First-principles data

- Ti3Ni4Bi2Sb2 (I-42m), hole-type charge carriers: HSE06 + SOC maximum power factor divided by relaxation time at 300 K 8.9 ×10¹⁰ W/(m K² s), maximum power factor divided by relaxation time at 600 K 20 ×10¹⁰ W/(m K² s), maximum power factor divided by relaxation time at 900 K 34 ×10¹⁰ W/(m K² s)
- YAg3S3 (R-3), holes: HSE06 + SOC maximum power factor divided by relaxation time at 300 K 23 ×10¹⁰ W/(m K² s), maximum power factor divided by relaxation time at 600 K 38 ×10¹⁰ W/(m K² s), maximum power factor divided by relaxation time at 900 K 43 ×10¹⁰ W/(m K² s)
- Ba2HoNbO6 (Fm-3m), electrons: r2SCAN + SOC maximum power factor divided by relaxation time at 300 K 36 ×10¹⁰ W/(m K² s), maximum power factor divided by relaxation time at 600 K 71 ×10¹⁰ W/(m K² s), maximum power factor divided by relaxation time at 900 K 100 ×10¹⁰ W/(m K² s)
- Ca3Mg2Cu2As4 (P-3m1), hole-type charge carriers: HSE06 + SOC maximum power factor divided by relaxation time at 300 K 4.5 ×10¹⁰ W/(m K² s), maximum power factor divided by relaxation time at 600 K 12 ×10¹⁰ W/(m K² s), maximum power factor divided by relaxation time at 900 K 20 ×10¹⁰ W/(m K² s)
- strontianite (SrCO3) (Pnma), electrons: HSE06 + SOC maximum power factor divided by relaxation time at 300 K 3.9 ×10¹⁰ W/(m K² s), maximum power factor divided by relaxation time at 600 K 11 ×10¹⁰ W/(m K² s), maximum power factor divided by relaxation time at 900 K 18 ×10¹⁰ W/(m K² s)
- CuCd2GaTe4 (I-42m), holes: HSE06 + SOC maximum power factor divided by relaxation time at 300 K 5.4 ×10¹⁰ W/(m K² s), maximum power factor divided by relaxation time at 600 K 15 ×10¹⁰ W/(m K² s), maximum power factor divided by relaxation time at 900 K 29 ×10¹⁰ W/(m K² s)
- Sc2S3 (C2/c), electrons: HSE06 + SOC maximum power factor per unit relaxation time (PF/τ) for Seebeck magnitudes ≥ 100 μV/K at 300 K 12 ×10¹⁰ W/(m K² s)
- HgAsP (P3m1), conduction electrons: HSE06 + SOC maximum power factor per unit relaxation time (PF/τ) for Seebeck magnitudes ≥ 100 μV/K at 300 K 11 ×10¹⁰ W/(m K² s), maximum power factor per unit relaxation time (PF/τ) for Seebeck magnitudes ≥ 100 μV/K at 600 K 39 ×10¹⁰ W/(m K² s), maximum power factor per unit relaxation time (PF/τ) for Seebeck magnitudes ≥ 100 μV/K at 900 K 96 ×10¹⁰ W/(m K² s)
- La3AgSnS7 (P63), conduction electrons: HSE06 + SOC maximum power factor per unit relaxation time (PF/τ) for Seebeck magnitudes ≥ 100 μV/K at 300 K 9.8 ×10¹⁰ W/(m K² s)
- ZnInAlO4 (Cmcm), hole-type charge carriers: r2SCAN + SOC maximum power factor divided by relaxation time at 300 K 10 ×10¹⁰ W/(m K² s), maximum power factor divided by relaxation time at 600 K 29 ×10¹⁰ W/(m K² s), maximum power factor divided by relaxation time at 900 K 45 ×10¹⁰ W/(m K² s)
- AgCuIn2Te4 (I-42m), holes: r2SCAN + SOC (remark: The undoped crystal's own electrons and holes change the coefficient by 10 μV/K or more up to 10¹⁸ per cm³ at 300 K, up to 10¹⁹ at 600 K and up to 10²⁰ at 900 K, and the second set's often at heavier doping and lower temperature too. Those values, of which some even have their sign reversed, hang on the gap, and on giving electrons and holes the same relaxation time. r2SCAN usually makes a gap too narrow. HSE06 gives these bands a gap of 0.52 eV) maximum power factor divided by relaxation time at 300 K 4.7 ×10¹⁰ W/(m K² s), maximum power factor divided by relaxation time at 600 K 15 ×10¹⁰ W/(m K² s), maximum power factor divided by relaxation time at 900 K 32 ×10¹⁰ W/(m K² s)
- Mg3ZnO4 (Cm), electrons: HSE06 + SOC maximum power factor divided by relaxation time at 300 K 2.4 ×10¹⁰ W/(m K² s), maximum power factor divided by relaxation time at 600 K 6.7 ×10¹⁰ W/(m K² s), maximum power factor divided by relaxation time at 900 K 12 ×10¹⁰ W/(m K² s)
- Ca3P3N7 (P2/c), hole-type charge carriers: HSE06 + SOC maximum power factor divided by relaxation time at 300 K 15 ×10¹⁰ W/(m K² s), maximum power factor divided by relaxation time at 600 K 27 ×10¹⁰ W/(m K² s), maximum power factor divided by relaxation time at 900 K 34 ×10¹⁰ W/(m K² s)
- NaNdS2 (R-3m), holes: r2SCAN + SOC maximum power factor divided by relaxation time at 300 K 14 ×10¹⁰ W/(m K² s), maximum power factor divided by relaxation time at 600 K 40 ×10¹⁰ W/(m K² s), maximum power factor divided by relaxation time at 900 K 64 ×10¹⁰ W/(m K² s)
- BaBiO2Cl (Cmcm), conduction electrons: r2SCAN + SOC maximum power factor divided by relaxation time at 300 K 12 ×10¹⁰ W/(m K² s), maximum power factor divided by relaxation time at 600 K 24 ×10¹⁰ W/(m K² s), maximum power factor divided by relaxation time at 900 K 32 ×10¹⁰ W/(m K² s)
- Ba6TeSe2S3 (C2/m), conduction electrons: HSE06 + SOC maximum power factor divided by relaxation time at 300 K 10 ×10¹⁰ W/(m K² s), maximum power factor divided by relaxation time at 600 K 28 ×10¹⁰ W/(m K² s), maximum power factor divided by relaxation time at 900 K 48 ×10¹⁰ W/(m K² s)